Calculated properties

At the r2SCAN + spin-orbit coupling level, SrAuScTe3 (P21/m) (remark: The undoped crystal's own electrons and holes change the coefficient by 10 μV/K or more up to 10¹⁹ per cm³ at 600 K and up to 10¹⁹ at 900 K, and the second set's often at heavier doping and lower temperature too. Those values hang on the gap, and on giving electrons and holes the same relaxation time. r2SCAN usually makes a gap too narrow. HSE06 gives these bands a gap of 0.57 eV) shows a undoped conductivity over relaxation time (300 K) of 0.015 ×10¹⁸ per Ω m s, a undoped conductivity over relaxation time (600 K) of 0.36 ×10¹⁸ per Ω m s and a undoped conductivity over relaxation time (900 K) of 1.3 ×10¹⁸ per Ω m s.

At the r2SCAN + spin-orbit coupling level, p-type carriers in LiGa(NH2)4 (P2_1, No. 4) shows a Seebeck coefficient at 300 K (doping 1e+18 per cm³) of 626 μV/K, a Seebeck coefficient at 300 K (doping 1e+19 per cm³) of 429 μV/K, a Seebeck coefficient at 300 K (doping 1e+20 per cm³) of 236 μV/K and a Seebeck coefficient at 300 K (doping 1e+21 per cm³) of 80 μV/K.